## Li$_{2}$Mg$_{2}$(SO$_{4}$)$_{3}$ (Pbcn, no. 60), N at the O position ($\mathrm{N_{O}}$), 8d site (0.18, 0.17, 0.74)
DFT-HSE06 results
transition level ε(+1/0) measured from the VBM: 0.92 eV
transition level ε(+1/0) measured down from the CBM: 6.85 eV
transition level ε(0/−1) measured from the VBM: 3.03 eV
transition level ε(0/−1) measured down from the CBM: 4.74 eV

## Ag$_{2}$B$_{2}$Se$_{3}$S (C2, no. 5), mobile holes (h⁺)
HSE06 + spin-orbit coupling results
Seebeck coefficient S at T = 300 K and doping concentration 1e+18 cm⁻³: 498 uV/K
Seebeck coefficient S at T = 300 K and doping concentration 1e+19 cm⁻³: 315 uV/K
Seebeck coefficient S at T = 300 K and doping concentration 1e+20 cm⁻³: 191 uV/K
Seebeck coefficient S at T = 300 K and doping concentration 1e+21 cm⁻³: 91 uV/K

## tetragonal bismuth oxybromide (P4/nmm, no. 129), (001) biaxial strain, ε = -3%
G0W0+BSE results
median optical transition energy: 5.802 eV

## KTe$_{3}$O$_{6}$F (R$\bar{3}$, no. 148)
DFT-r2SCAN results
ΔE$_{hull}$: 0.0 meV per atom
crystal binding energy relative to isolated atoms: 3.74 eV per atom
mass density: 4.89 g/cc
formation enthalpy with spin-orbit coupling: -1.402 eV per atom